Computed values

crystal, functional, remark, static dielectric constant
In₀.₆₄Zn₀.₃₆Ox glass, DFT-r2SCAN, a learned potential made the glass, 15.804
"silicon-nitrogen-hydrogen glass (83 at.% Si, 7 at.% N and 10 at.% H, ρ = 2.344 g/cm³)", DFT-r2SCAN, a learned potential made the glass, 14.507
"Se-Ag glass (10 at.% Ag, balance Se)", DFT-r2SCAN, a learned potential made the glass, 15.070
"hafnium aluminum silicon oxynitride glass (Al/(Hf+Al+Si) = 0.12, Si/(Hf+Al+Si) = 0.07, N/(N+O) = 0.09)", DFT-r2SCAN, a learned potential made the glass, 16.600
Hf₀.₄₇Si₀.₂₈Zr₀.₂₅O₂ glass, DFT-r2SCAN, a learned potential made the glass, 14.051
Si₀.₄₄B₀.₃₅Al₀.₂₁O₁.₇₂ glass, DFT-r2SCAN, a learned potential made the glass, 4.090
Hf₀.₈₇Sc₀.₀₈Si₀.₀₅O₁.₉₆ glass, DFT-r2SCAN, a learned potential made the glass, 19.408
Sn₀.₄₅Zn₀.₂₃W₀.₂In₀.₁₂O₁.₉₁ glass, DFT-r2SCAN, a learned potential made the glass, 15.094
Te₀.₅₁Si₀.₃₇In₀.₁₂ glass, DFT-r2SCAN, a learned potential made the glass, 15.074
Ta₀.₇₆Ti₀.₂₄O₂.₃₈ glass, DFT-r2SCAN, a learned potential made the glass, 21.305
"Si-N glass (41 at.% N, balance Si, ρ = 2.619 g/cm³)", DFT-r2SCAN, a learned potential made the glass, 11.658
Se₀.₄₅Si₀.₂₂Ge₀.₁₉S₀.₁₄ glass, DFT-r2SCAN, a learned potential made the glass, 9.637